Formula & Symmetry & Method & Result \\
\hline
AgZrF6 & P-1 & r²SCAN & mean Bader charge (Ag) 1.37 e; mean Bader charge (Zr) 2.89 e; mean Bader charge (F) -0.71 e \\
LaAl3(BO3)4 & R32 & r²SCAN & mean Bader charge (La) 2.23 e; mean Bader charge (Al) 2.61 e; mean Bader charge (B) 2.43 e; mean Bader charge (O) -1.65 e \\
Y4ScCu5 & P4/mmm & r²SCAN & mean Bader charge (Y) 1.50 e; mean Bader charge (Sc) 1.49 e; mean Bader charge (Cu) -1.50 e \\
CuMgGeO4 & Imma & r2SCAN+U & mean Bader charge (Cu) 1.21 e; mean Bader charge (Mg) 1.75 e; mean Bader charge (Ge) 2.51 e; mean Bader charge (O) -1.37 e \\
Pt4Cu7Au & P-3m1 & r²SCAN & mean Bader charge (Pt) -0.34 e; mean Bader charge (Cu) 0.23 e; mean Bader charge (Au) -0.23 e \\
WMo2NiB3 & Cmcm & r²SCAN & mean Bader charge (W) 0.89 e; mean Bader charge (Mo) 0.81 e; mean Bader charge (Ni) -0.27 e; mean Bader charge (B) -0.75 e \\
CrNbI6 & Cm & r2SCAN+U+rVV10 & mean Bader charge (Cr) 1.17 e; mean Bader charge (Nb) 1.51 e; mean Bader charge (I) -0.45 e \\
Sc2Os5B4 & Pbam & r²SCAN & mean Bader charge (Sc) 1.60 e; mean Bader charge (Os) -0.43 e; mean Bader charge (B) -0.27 e \\
RbAgHfTeSe2 & P21/m & r2SCAN+rVV10 & mean Bader charge (Rb) 0.80 e; mean Bader charge (Ag) 0.08 e; mean Bader charge (Hf) 2.05 e; mean Bader charge (Te) -0.70 e; mean Bader charge (Se) -1.12 e \\
BaCuTe2Se4 & I-42m & r2SCAN+rVV10 & mean Bader charge (Ba) 1.48 e; mean Bader charge (Cu) 0.44 e; mean Bader charge (Te) 0.34 e; mean Bader charge (Se) -0.65 e \\
TaFeRhGa & F-43m & r²SCAN & mean Bader charge (Ta) 1.23 e; mean Bader charge (Fe) -0.20 e; mean Bader charge (Rh) -1.18 e; mean Bader charge (Ga) 0.15 e \\
LaPd7Bi2 & I4/mmm & r²SCAN & mean Bader charge (La) 1.47 e; mean Bader charge (Pd) -0.36 e; mean Bader charge (Bi) 0.51 e \\